Calculated properties

Task: estimate the r2SCAN result for La4Rh4O11 (Pm).
Answer: energy above the hull (EAH) 94 meV atom⁻¹, cohesive energy 5.94 eV per atom and D$_{calc}$ 7.70 g/cm^3

Q: What does r2SCAN give for KPaO$_{2}$Se (P4mm, No. 99)?
A: The energy above the hull (EAH) is 62 meV atom⁻¹, the cohesive energy is 5.88 eV per atom, the D$_{calc}$ is 5.95 g/cm^3 and the DFT+SOC formation energy is -2.810 eV per atom.

Task: estimate the r2SCAN result for ScOsO$_{4}$ (P2$_{1}$/c, No. 14).
Answer: energy above the hull (EAH) 0.0 meV atom⁻¹, cohesive energy 6.18 eV per atom, D$_{calc}$ 7.25 g/cm^3 and DFT+SOC formation energy -2.263 eV per atom

Q: What does r2SCAN give for K$_{2}$PmTbO$_{4}$ (P2/m, No. 10) (remark: 4f levels left out)?
A: The energy above the hull (EAH) is 5 meV atom⁻¹ and the D$_{calc}$ is 5.51 g/cm^3.

Task: estimate the r²SCAN+rVV10 result for RbPb2LaBr8 (P2/m).
Answer: energy above the hull (EAH) 95 meV atom⁻¹, cohesive energy 3.48 eV per atom, D$_{calc}$ 4.64 g/cm^3 and DFT+SOC formation energy -1.505 eV per atom

Task: estimate the r2SCAN result for K$_{4}$Nb$_{8}$SiO$_{18}$(PO$_{4}$)$_{4}$ (P-4m2, No. 115).
Answer: energy above the hull (EAH) 0.0 meV atom⁻¹, cohesive energy 6.09 eV per atom and D$_{calc}$ 3.67 g/cm^3

Task: estimate the r²SCAN+rVV10 result for C$_{12}$H$_{18}$O$_{5}$ (Pc, No. 7).
Answer: energy above the hull (EAH) 170 meV atom⁻¹, cohesive energy 4.61 eV per atom and D$_{calc}$ 1.40 g/cm^3

Q: What does r2SCAN give for Tl3AgBe2F8 (P-3m1)?
A: The energy above the hull (EAH) is 2 meV atom⁻¹, the cohesive energy is 4.22 eV per atom, the D$_{calc}$ is 6.83 g/cm^3 and the DFT+SOC formation energy is -2.484 eV per atom.

Q: What does r²SCAN+rVV10 give for RbHoMgBr6 (P-31c) (remark: 4f levels left out)?
A: The energy above the hull (EAH) is 22 meV atom⁻¹ and the D$_{calc}$ is 3.95 g/cm^3.

Task: estimate the r2SCAN result for Cu2CdSiSe4 (Pmn21).
Answer: energy above the hull (EAH) 0.0 meV atom⁻¹, cohesive energy 3.43 eV per atom and D$_{calc}$ 5.40 g/cm^3

Q: What does r2SCAN give for Sr$_{2}$SeF$_{2}$ (I4/mmm, No. 139)?
A: The energy above the hull (EAH) is 49 meV atom⁻¹, the cohesive energy is 5.02 eV per atom and the D$_{calc}$ is 4.71 g/cm^3.

Task: estimate the r²SCAN+U result for MnAs2O4 (P42/mbc).
Answer: energy above the hull (EAH) 18 meV atom⁻¹ and D$_{calc}$ 4.20 g/cm^3